Simulation summary

With DFT (r2SCAN), we obtain for Ti4ZnN2 in P63/mmc a V/N of 12.8 Å3/atom.

With HSE06+SOC, we obtain for conduction electrons in tetragonal AgInS2 a thermopower S with 1e+18 carriers/cm³ at 600 K of -357 uV/K, a thermopower S with 1e+19 carriers/cm³ at 600 K of -174 uV/K and a thermopower S with 1e+20 carriers/cm³ at 600 K of -55 uV/K.

With r2SCAN+rVV10, we obtain for Ni5AsTe2 in I4/mmm (remark: metallic, and in good metals electrons carry most of the heat) a bulk-to-shear modulus ratio of 1.62, a P-wave velocity V_P of 3.15 km/s, a transverse speed of sound of 1.84 km/s, a v_m of 2.04 km/s, a Debye temperature of 240 K and a glass limit of κ_lat of 0.59 W m-1 K-1.

Calculations on Ni7Cu in Fm-3m with DFT (r2SCAN) yield a C11 of 285 GPa, a C12 of 177 GPa and a C44 of 140 GPa.

With DFT (r2SCAN), we obtain for Pb3Sc4O12 in P-1 a magnetization M of 0.00 μ_B/atom.

Calculations on Pd3B in Pnma with isotropic Eliashberg theory in r2SCAN yield a superconducting T_c within the isotropic approximation to Eliashberg theory of 0.0 K.

With DFT (r2SCAN), we obtain for the (11-20) surface of MgHg3S3Se in R3m (10.4 Å film) a surface electron affinity (EA) of 4.67 eV.

Calculations on In2WO6 in P42/mnm with DFT (r2SCAN) yield an In 5s orbital occupancy per atom of 0.5, a normalized first moment of the occupied In 5s projected density of states about the VBM of -5.30 eV, an In 5p orbital occupancy per atom of 0.6, a normalized first moment of the occupied In 5p projected density of states about the VBM of -3.64 eV, a W 5d orbital occupancy per atom of 2.9 and a normalized first moment of the occupied W 5d projected density of states about the VBM of -4.44 eV.

With HSE06+SOC, we obtain for conduction electrons in ZrSnF6 in P2/c a thermopower S with 1e+18 carriers/cm³ at 900 K of -719 uV/K, a thermopower S with 1e+19 carriers/cm³ at 900 K of -521 uV/K, a thermopower S with 1e+20 carriers/cm³ at 900 K of -324 uV/K and a thermopower S with 1e+21 carriers/cm³ at 900 K of -133 uV/K.

Calculations on RbAcS2 in R-3m with r2SCAN+rVV10 yield an electron effective mass of 0.59 mₑ.

Calculations on K2SrNi(NO2)6 in Fm-3 with r2SCAN+U yield a vibrational free energy F_vib at T = 50 K of 86 meV per atom, a vibrational free energy F_vib at T = 100 K of 83 meV per atom, a vibrational free energy F_vib at T = 200 K of 70 meV per atom, a vibrational free energy F_vib at T = 298 K of 50 meV per atom, a vibrational free energy F_vib at T = 600 K of -47 meV per atom and a vibrational free energy F_vib at T = 1000 K of -227 meV per atom.

With DFT (r2SCAN), we obtain for ZnScCrS4 in Imma (at 300 K) a lattice thermal conductivity κ_L in the a direction of 11 W m-1 K-1, a phonon thermal conductivity along b of 12 W m-1 K-1 and a lattice thermal conductivity along the c axis of 12 W m-1 K-1.

Calculations on VCuIn2 in P4/mmm with DFT-PBEsol yield a θ_D from the mean sound velocity of 335.3 K.

With r2SCAN+rVV10, we obtain for RbPBr3 in P-1 a theoretical E_g^dir of 2.71 eV.

Calculations on TbBS3 in Pna21 with DFT (r2SCAN) yield a C44 of 42.9 GPa, a C55 of 41.6 GPa and a C66 of 38.0 GPa.

Calculations on AgAlSe2(101) [I-42d] on Bi2O2Se(112) [I4/mmm] with r2SCAN+rVV10 yield a work of interfacial separation of 0.60 J m⁻², a shortest interatomic distance across the interface of 2.37 Å and an interface dipole of 0.96 eV.

With DFT (r2SCAN), we obtain for the (111) surface plane of La4S3 in I-43d a specific surface energy of 0.96 J m⁻².

Calculations on Bi3TeBr7 in P3m1 with r2SCAN+rVV10 yield a Bi 6s orbital occupancy per atom of 2.0, a normalized first moment of the occupied Bi 6s projected density of states about the VBM of -9.75 eV, a Bi 6p orbital occupancy per atom of 2.1, a Te 5s orbital occupancy per atom of 1.9, a normalized first moment of the occupied Te 5s projected density of states about the VBM of -9.76 eV and a Te 5p orbital occupancy per atom of 4.2.

With r2SCANh, we obtain for Hg2WO4 in C2/c a theoretical band gap of 2.81 eV.

Calculations on glassy Ta0.84Si0.16O2.42 with r2SCAN+rVV10 (remark: a learned potential made the glass) yield a density ρ of 6.43 g/cm³.

Calculations on interstitial H next to interstitial H in diamond cubic Si in Fd-3m with hybrid DFT (HSE06) yield a pair binding energy for H_{i}⁻ + H_{i}⁺ ⇌ (H_{i}-H_{i})⁰ (positive means attraction) of 2.02 eV.

With r2SCAN+D3(BJ), we obtain for C10H8Cl2AgI2N2 in P-1 (-1.2% biaxial strain in the (001) plane) a cell parameter a of 3.986 Å, a unit-cell edge length b of 8.324 Å, a lattice constant c of 10.30 Å, a density ρ of 2.905 g/cm³, an average nearest-neighbor distance of 1.365 Å and a shortest Cl–neighbor distance in the first coordination shell of 2.488 Å.

Calculations on ordered In0.5Al0.5S in I-42d with rev-vdW-DF2 yield a formation energy from the elements of -0.88 eV per atom.

With DFT (r2SCAN), we obtain for Sc6C2AsS3 in C2/m a rigidity modulus of 82.5 GPa, an E-modulus of 199 GPa, a transverse contraction ratio of 0.21, a density ρ of 3.87 g/cm³, a bulk modulus of 113 GPa and a universal anisotropy factor A_U of 0.08.